formula, symmetry, method, plasma energy of the conductivity under 0.5 eV by DMFT [eV]
tetragonal ErFe₂Ge₂, I4/mmm, "r2SCAN+DMFT at 600 K with a fixed double counting, paramagnetic, from the conductivity under 0.5 eV", 3.36